Computed values

When Cu₂CdGeO₄ (I4̄2m) is calculated with r²SCAN, the unit cell volume is 203.2 Å³, the number of atoms in the cell is 16 and the volume per atom is 12.70 Å³.
When In₄AlNSb₄ (R3m) is calculated with PET-OMAD-S (machine-learned potential), the unit cell volume (hexagonal axes) is 875.3 Å³ and the number of atoms in the cell is 30.
We ran r²SCAN on Pd₄₈AsP₁₅ (Cm) and found that its unit cell volume is 1884 Å³ and its number of formula units Z is 2.
We ran SCAN+rVV10 on tin monoxide (SnO) (Pmn2₁) and found that its unit cell volume (Z = 2) is 74.73 Å³.